Computed values

hexagonal LaMgIn [P-62m] by r2SCAN -> energy above the hull (EAH) 0.0 meV atom⁻¹, atomization energy per atom 3.22 eV/atom, electronic density of states at the Fermi level N(EF) 0.14 per eV per atom, Sommerfeld parameter γ from the bare DOS at EF 0.96 mJ/(mol K²), crystallographic density Dx 5.36 g/cm³
hexagonal Nd3Co13B2 [P6/mmm] by r2SCAN -> energy above the hull (EAH) 66 meV atom⁻¹, electronic density of states at the Fermi level N(EF) 0.89 per eV per atom, Sommerfeld parameter γ from the bare DOS at EF 37.6 mJ/(mol K²), crystallographic density Dx 8.48 g/cm³, total mag. moment w/o 4f contribution 17.17 μB per formula unit